Calculated properties

At the r2SCAN+rVV10 level, 3R-tungsten(IV) selenide (T/K = 600) shows a v_median of heat carriers along the axis of smallest κ of 1.1 km s⁻¹ and a median phonon lifetime (heat-carrying modes, minimum-κ direction) of 49 ps.
At the r2SCAN level, rhombohedral Si₂Ge₃ in #160 (1.5 GPa) shows a volume per atom of 21.2 A^3/atom.
At the r2SCAN level, NdCu2Si2 in I4/mmm shows a real part ε_1 of the complex permittivity for 633 nm light of 0.46 and an imaginary relative permittivity (2nk) at 633 nm of 20.
According to r2SCAN+rVV10 with HSE06 band edges, Eu_Ge in monoclinic Ge₂SeS in #11 (2e site at (0.11, 0.25, 0.37), most favorable growth conditions for the defect) has a ΔH_f (E_F = E_VBM + E_g/2) of 0.51 eV.
At the r2SCAN + SOC level, holes in trigonal Sr₃Al₃TaSi₂O₁₄ in #150 shows a Seebeck coefficient (1e+18 cm⁻³ doping, 300 K) of 746 uV/K, a Seebeck coefficient (1e+19 cm⁻³ doping, 300 K) of 548 uV/K, a Seebeck coefficient (1e+20 cm⁻³ doping, 300 K) of 349 uV/K and a Seebeck coefficient (1e+21 cm⁻³ doping, 300 K) of 147 uV/K.
According to HSE06, trigonal BaPb₂Te₃ in #164 (+1% (0001) biaxial strain) has a calculated lowest direct band-gap energy E_dir of 1.770 eV and an optical transition energy (median) of 3.543 eV.
At the MS0 level, trigonal Ti₃TaTl₂C₂ in #156 (4.5 GPa) shows a calculated band gap E_g of 0.00 eV.
According to r2SCAN + SOC, electrons in orthorhombic Al₃O₃N in #62 has a maximum S²σ/τ at 300 K of 2.5 ×10¹⁰ W/(m K² s), a maximum S²σ/τ at 600 K of 7.1 ×10¹⁰ W/(m K² s) and a maximum S²σ/τ at 900 K of 13 ×10¹⁰ W/(m K² s).
At the r2SCAN+rVV10 level, orthorhombic In(SeO₃)Cl in #61 (T/K = 600) shows a cutoff frequency for 50% of the phonon heat transport of 40 cm-1 and a cutoff frequency for 90% of the phonon heat transport of 109 cm-1.
At the r2SCAN level, rhombohedral Ni₃Pt₄ in #146 shows an average partial charge on nickel by Bader partitioning of 0.41 e and an average partial charge on platinum by Bader partitioning of -0.31 e.
According to r2SCAN+rVV10, monoclinic Ba₆Si₂OS in #14 has a volume per atom of 34.4 A^3/atom.
According to r2SCAN, orthorhombic cobalt arsenide sulfide in #31 has a magnitude of C_Q(As) of 188 MHz, a position of the highest-frequency peak in the arsenic NQR spectrum of 94.2 MHz, a zz component of the S electric-field-gradient tensor in its principal axis system of 8.02 ×10²¹ V/m², a quadrupole asymmetry parameter for sulfur of 0.71, a magnitude of C_Q(S) of 13.5 MHz and a position of the highest-frequency peak in the sulfur NQR spectrum of 7.26 MHz.
At the r2SCAN with HSE06 band edges level, As on P's site in ZnGeAsP in Cc (in the growth that favours it most) shows a defect formation energy ΔH_D,q (q = 0, E_F = E_V) of 0.04 eV.
At the HSE06 level, tetragonal Ba₄NbBi₄ in #137 shows a calculated minimum vertical gap between the valence and conduction bands of 0.32 eV.
According to r2SCAN, a (111) film of YbSn₃ (thickness ≈ 11 Å) has a N(E) within ~0.2 eV of E_F of 0.389 states/eV per atom.
At the r2SCAN+rVV10 level, rhombohedral K₃Y₃TeS₈ in #166 shows an enthalpy of formation of -1.75 eV per atom.